We ran DFT-r2SCAN on Rb₂LaAgI₆ (P-3m1) and found that its lowest optical phonon at the zone centre (negative if imaginary) is -25.27 cm⁻¹, its mean electronic relative permittivity is 3.580, its long-wavelength refractive index (mean over directions) is 1.892 and its birefringence (extraordinary less ordinary index) is 0.045.

We ran SevenNet-l3i5 (machine-learned potential) on Si₅CGe₄ (R3m) (-3% uniaxial strain parallel to [0001]) and found that its lowest optical phonon at the zone centre (negative if imaginary) is 55.98 cm⁻¹.

When Hf₃Te₂ (I4/mmm) (-0.75% (001) biaxial strain) is calculated with r2SCAN+D3(BJ), the lowest optical phonon at the zone centre (negative if imaginary) is 60.96 cm⁻¹.

We ran PET-OMat-S (machine-learned potential) on BaSrZn2Si2 (P-3m1) and found that its lowest optical phonon at the zone centre (negative if imaginary) is 74.41 cm⁻¹.

When HfS₂ (Pbca) is calculated with DFT-r2SCAN, the lowest optical phonon at the zone centre (negative if imaginary) is 55.57 cm⁻¹, the mean electronic relative permittivity is 9.817 and the long-wavelength refractive index (mean over directions) is 3.133. When HfS2 (CdI2 type, P-3m1) is measured, the electronic permittivity is 6.2 (in the basal plane, 298 K, infrared reflectance). When HfS2 (P-3m1) is measured, the refractive index is 2.49.

When beta-HfMo₂O₈ (-3% uniaxial strain parallel to [100]) is calculated with PET-OMat-S (machine-learned potential), the lowest optical phonon at the zone centre (negative if imaginary) is 81.93 cm⁻¹.

We ran DFT-r2SCAN on ordered AgGe₀.₅Si₀.₅Te₂ (Fmm2) and found that its lowest optical phonon at the zone centre (negative if imaginary) is 33.39 cm⁻¹.

We ran rVV10 on AlSiTe₃ (P-31m) and found that its lowest optical phonon at the zone centre (negative if imaginary) is 59.03 cm⁻¹.

We ran DFT-PBEsol on La₂Pd₂PBiO₂ (P4mm) and found that its lowest optical phonon at the zone centre (negative if imaginary) is 45.68 cm⁻¹.

We ran PET-OMAD-S (machine-learned potential) on Mg₂Cd₃ZnTe₆ (C222) and found that its lowest optical phonon at the zone centre (negative if imaginary) is 36.81 cm⁻¹, its mean lattice thermal conductivity at 300 K is 4.384 W/(m K) and its mean lattice thermal conductivity at 300 K with a single isotope of each element is 4.454 W/(m K).

We ran DFT-r2SCAN on K₂Li₂ThO₄ (C2/m) (-2.25% (001) biaxial strain, out-of-plane dimension fixed) and found that its lowest optical phonon at the zone centre (negative if imaginary) is 86.07 cm⁻¹, its mean electronic relative permittivity is 3.058 and its long-wavelength refractive index (mean over directions) is 1.749.

When Ag3BiTe4 (I4/mmm) (on the lattice of In3BiTe4) is calculated with DFT-r2SCAN, the lowest optical phonon at the zone centre (negative if imaginary) is -66.67 cm⁻¹.

When Ca5Cd4Al (P4/mmm) is calculated with PET-OMAD-S (machine-learned potential), the lowest optical phonon at the zone centre (negative if imaginary) is 45.33 cm⁻¹.

We ran PET-OMAD-S (machine-learned potential) on Li₂AlBSe₄ (I-4) and found that its lowest optical phonon at the zone centre (negative if imaginary) is 73.73 cm⁻¹.

When HgMn₃Se₃Te (P3m1) is calculated with DFT-PBEsol (remark: not the ground state), the lowest optical phonon at the zone centre (negative if imaginary) is 21.40 cm⁻¹.

When Co₂Cd₂Ge (P-3m1) is calculated with DFT-PBEsol, the lowest optical phonon at the zone centre (negative if imaginary) is 115.9 cm⁻¹.